Calculated properties

In2GaN3 (space group Cm), O on N's site by a hydrogen-like model (on r2SCAN's band mass) (remark: a hydrogen-like estimate) => donor level below the CBM 0.01 eV, depth of the deepest CTL from the closest band edge 0.01 eV
NiHf3S6 (space group P31m), interstitial H by r2SCAN, against HSE06's band edges => donor level below the CBM 0.21 eV, acceptor level above the VBM 1.00 eV, depth of the deepest CTL from the closest band edge 0.21 eV, formation energy of H_i⁺ at the VBM 0.75 eV
BaF$_2$HLaO (space group P4/nmm, no. 129), Ba-site K by r2SCAN+rVV10, against HSE06's band edges => donor level below the CBM 1.67 eV, acceptor level above the VBM 1.85 eV, depth of the deepest CTL from the closest band edge 1.67 eV
SrB5C2N2H3 (space group Cmc21), Be on B's site by r2SCAN, against HSE06's band edges => donor level below the CBM 1.40 eV, acceptor level above the VBM 1.06 eV, depth of the deepest CTL from the closest band edge 1.06 eV
silicon monoarsenide (space group P6$_3$/mmc, no. 194), H interstitial defect by r2SCAN+rVV10, against HSE06's band edges => donor level below the CBM 0.58 eV, acceptor level above the VBM 0.37 eV, depth of the deepest CTL from the closest band edge 0.37 eV, formation energy of H_i⁺ at the VBM 1.31 eV
BiSb$_7$Te$_{12}$ (space group C2/m, no. 12), Sb-site Pt by r2SCAN+rVV10, against HSE06's band edges => donor level below the CBM 0.26 eV, acceptor level above the VBM 0.23 eV, depth of the deepest CTL from the closest band edge 0.23 eV
Mg3HgTe4 (space group P-43m), P on Te's site by r2SCAN+rVV10, against HSE06's band edges => donor level below the CBM 1.63 eV, acceptor level above the VBM 0.45 eV, depth of the deepest CTL from the closest band edge 0.45 eV, defect emission peak energy 1.20 eV, classical capture barrier height in the configuration coordinate diagram 1.10 eV
Bi$_4$GeSe$_7$ (space group P-3m1, no. 164), Cl interstitial defect by r2SCAN+rVV10, against HSE06's band edges => donor level below the CBM 0.38 eV, acceptor level above the VBM 0.47 eV, depth of the deepest CTL from the closest band edge 0.38 eV
magnesium monoxide (space group Fm-3m, no. 225), O monovacancy by r2SCAN, against HSE06's band edges => donor level below the CBM 2.63 eV, depth of the deepest CTL from the closest band edge 2.63 eV
HP3-silicon(IV) sulfide, S-site F by r2SCAN, against HSE06's band edges => donor level below the CBM 2.16 eV, acceptor level above the VBM 2.94 eV, depth of the deepest CTL from the closest band edge 2.04 eV
CdGa4Sb4S (space group R3m), interstitial Mg by r2SCAN+rVV10, against HSE06's band edges => donor level below the CBM 0.13 eV, depth of the deepest CTL from the closest band edge 0.13 eV
Ba$_3$SiTe$_5$ (space group Pna2$_1$, no. 33), H interstitial defect by r2SCAN, against HSE06's band edges => donor level below the CBM 1.15 eV, acceptor level above the VBM 0.83 eV, depth of the deepest CTL from the closest band edge 0.83 eV, formation energy of H_i⁺ at the VBM 0.41 eV
SiB3 (space group Imma), Fe on Si's site by r2SCAN, against HSE06's band edges => donor level below the CBM 1.57 eV, acceptor level above the VBM 1.24 eV, depth of the deepest CTL from the closest band edge 0.94 eV
GaTaO4 (space group Pnc2), Pd on Ga's site by r2SCAN, against HSE06's band edges => donor level below the CBM 2.65 eV, acceptor level above the VBM 2.75 eV, depth of the deepest CTL from the closest band edge 2.44 eV
GeSi$_3$ (space group P-4m2, no. 115), Na interstitial defect by a hydrogen-like model (on r2SCAN's band mass) (remark: a hydrogen-like estimate) => donor level below the CBM 0.03 eV, depth of the deepest CTL from the closest band edge 0.03 eV
BeZnSi2As4 (space group I-4), As on Si's site by r2SCAN, against HSE06's band edges => donor level below the CBM 0.82 eV, acceptor level above the VBM 1.39 eV, depth of the deepest CTL from the closest band edge 0.82 eV